Simulation summary

crystal	symmetry	system	method	remark	result
Rh2AgIn	P4/mmm	-	HSE06	without LO-TO splitting	highest Γ-point phonon frequency 199 1/cm
tetragonal CoGaGe	#129	-	r²SCAN	-	Co-site Vzz -3.35 ×10²¹ V/m²; asymmetry parameter of the electric field gradient at Co 0.00; Co quadrupolar coupling magnitude 34.1 MHz; highest NQR transition frequency for Co 7.30 MHz; Ga-site Vzz -5.23 ×10²¹ V/m²; asymmetry parameter of the electric field gradient at Ga 0.00
monoclinic BaTi₂O₅	#5	electron carriers	HSE06 + SOC	-	thermopower S with 1e+18 carriers/cm³ at 300 K -516 uV/K; thermopower S with 1e+19 carriers/cm³ at 300 K -320 uV/K; thermopower S with 1e+20 carriers/cm³ at 300 K -142 uV/K; thermopower S with 1e+21 carriers/cm³ at 300 K -37 uV/K
LiTlYBr5	C2/c	-	r2SCAN+rVV10	-	computed electronic band gap 4.0 eV
orthorhombic Li₂ZnAl₂(CN₂)₅	#20	-	B3LYP	-	low-frequency dielectric constant 14
monoclinic Y₃PdGa₃	#12	-	r²SCAN	-	atomic volume 22 A^3/atom
LaIn3S6	P21/m	-	r2SCAN shifted to the HSE06 gap	-	computed energy difference ΔE (absorption onset minus band gap) 0.18 eV; photon energy hν at the 10 per micron onset of direct absorption 3.04 eV; direct contribution to the absorption coefficient at 589 nm 1.0 per μm; limiting efficiency of a 0.5-micrometre-thick solar cell based on the direct absorption spectrum 18.8 %
monoclinic Mg₅Rh₆P	#12	Fe_Rh defect (13-fold site), sublattice concentration 1/12	r²SCAN	-	cell parameter a 7.554 Å; b 12.87 Å; length of lattice vector c 4.336 Å; mean distance between the dopant and its 13 nearest neighbours 2.794 Å; change in cell volume per atom 1.452 %